Computed values

[r2SCAN with spin–orbit coupling] As₂PtRb₂ (#63) (remark: The undoped crystal's own electrons and holes change the coefficient by 10 μV/K or more up to 10¹⁹ per cm³ at 600 K and up to 10²⁰ at 900 K, and the second set's often at heavier doping and lower temperature too. Those values, of which some even have their sign reversed, hang on the gap, and on giving electrons and holes the same relaxation time. r2SCAN usually makes a gap too narrow): undoped a-axis Seebeck coefficient at 300 K = -1165 uV/K, undoped a-axis Seebeck coefficient at 600 K = -676 uV/K, undoped a-axis Seebeck coefficient at 900 K = -508 uV/K, intrinsic b-axis thermopower at 300 K = -1088 uV/K, intrinsic b-axis thermopower at 600 K = -592 uV/K, intrinsic b-axis thermopower at 900 K = -438 uV/K
[r2SCAN with spin–orbit coupling] La2BiN (P4/nmm) (remark: The undoped crystal's own electrons and holes change the coefficient by 10 μV/K or more up to 10²⁰ per cm³ at 300 K, up to 10²⁰ at 600 K and up to 10²¹ at 900 K, and the second set's often at heavier doping and lower temperature too. Those values, of which some even have their sign reversed, hang on the overlap, and on giving electrons and holes the same relaxation time. r2SCAN can close a real gap): Seebeck coefficient S of the undoped material at 300 K = -14 uV/K, Seebeck coefficient S of the undoped material at 600 K = -7 uV/K, Seebeck coefficient S of the undoped material at 900 K = 1 uV/K